Computed values

DFT-r2SCAN gives the S–Ga complex (S(O)–Ga(i)) in β-Ga2O3 (remark: S_O–Ga_i(+3) may not be converged) a binding energy Eb for S(O)^{0} + Ga(i)^{3+} → (S(O)-Ga(i))^{3+} (energy cost of separating the pair) of 0.36 eV. r2SCAN+rVV10 and r2SCAN gives GaGeSe [R-3m, rhombohedral] a Froehlich coupling parameter of the electron polaron of 0.141, an electron-polaron binding energy Eb of 3.9 meV, a polaronic electron mass of 0.10 m0, an αh of 0.273, a polaron binding energy for holes of 7.6 meV and a polaron mass for holes of 0.21 m0. r2SCAN+D4 gives Bi3MoO6Cl3 [C2/m, monoclinic] a magnetization M of 0.00 μB per atom. DFT-r2SCAN predicts that YCoNiGe2 [I-4m2, tetragonal] has a wavelength of the reflectance dip of 490 nm and a reflectance at the local minimum of the reflection spectrum of 36 %. DFT-r2SCAN gives BaCa2CuF8 [P-1] an elastic modulus c45 of 6.7 GPa, an elastic modulus c46 of -5.8 GPa and an elastic modulus c56 of -1.7 GPa. DFT-r2SCAN gives Mn2RhPt [P4/mmm, tetragonal] a zz component of the Mn electric-field-gradient tensor in its principal axis system of -1.38 ×10²¹ V/m², an abs(CQ) for Mn of 11.0 MHz, a position of the highest-frequency peak in the manganese NQR spectrum of 3.29 MHz, a zz component of the Rh electric-field-gradient tensor in its principal axis system of 2.80 ×10²¹ V/m² and an EFG asymmetry parameter η at the Rh site of 0.00. r2SCAN+rVV10 predicts that K2PuTiTe4 [P2/m, monoclinic] has a distance between the nearest titanium and tellurium atoms of 2.88 angstrom, a distance between the nearest plutonium and tellurium atoms of 3.11 angstrom and a distance between the nearest potassium and tellurium atoms of 3.40 angstrom. DFT-r2SCAN gives Li2UGeSe4 [P2/m, monoclinic] a theoretical bandgap energy of 0.54 eV. r2SCAN+rVV10 gives Ra2Cu2NpSe5 [C2/m, monoclinic] an electron effective mass along [010] of 2.4 m0. r2SCAN+rVV10 gives a neutral vacant Zn site (Va(Zn)) (next to 3 Au, 4 Cu, 1 Ni and 6 Zn) in NiAuCu2Zn4 [R-3m, rhombohedral] (supercell of 32 atoms) a density of states within about 0.4 eV of the Fermi energy of 0.306 states/eV per atom. optB88-vdW gives CaTiCu2Ge [I-4m2] a formation energy per atom of -0.26 eV/atom. DFT-HSE06 gives PdZr2 [I4/mcm, tetragonal] a wavenumber of the lowest-lying optical phonon at the Brillouin zone centre (negative if imaginary) of 108.3 cm⁻¹. DFT-r2SCAN predicts that Ba2GeS3F2 [Pnma, orthorhombic] has a root-mean-square displacement of sulfur atoms along a at 298 K of 0.103 angstrom, an rms displacement of S along the b axis at 298 K of 0.105 angstrom, a S c-axis RMS displacement at 298 K of 0.118 angstrom, a root-mean-square displacement of fluorine atoms along a at 298 K of 0.110 angstrom, an rms displacement of F along the b axis at 298 K of 0.113 angstrom and a F c-axis RMS displacement at 298 K of 0.115 angstrom. DFT-r2SCAN predicts that BiRhF6 [R-3, rhombohedral] has an ion-clamped dielectric constant of 3.35, an ionic part of the relative permittivity of 6.13, a refractive index (RI) of 1.83, a birefringence magnitude of 0.079, a normal-incidence reflectance below the band gap of 0.086 and an αe of 12.3 Å³ per formula unit. r2SCAN + SOC predicts that Sr3Al2Sn2 [Immm, orthorhombic] (remark: The undoped crystal's own electrons and holes change the coefficient by 10 μV/K or more up to 10²¹ per cm³ at 300 K, up to 10²¹ at 600 K and up to 10²¹ at 900 K, and the second set's often at heavier doping and lower temperature too. Those values, of which some even have their sign reversed, hang on the overlap, and on giving electrons and holes the same relaxation time. r2SCAN can close a real gap. HSE06 gives these bands no gap) has a Sc (undoped, 300 K) of -10 μV/K, a Sc (undoped, 600 K) of -25 μV/K and a Sc (undoped, 900 K) of -45 μV/K. DFT-r2SCAN gives Cr3GeC [Cmcm, orthorhombic] a number of 2p electrons per carbon atom in filled states of 3.3 and a normalized first moment of the occupied C 2p projected density of states about EF of -4.86 eV.